DFT results

* LuPtBi (#215): PET-OMAD-S (machine-learned potential) volume of the conventional unit cell (Z = 4) 298.6 Å³
* cubic CsPbCl3 (Pm-3m): RPBE conventional cell volume (5 atoms) 201.3 Å³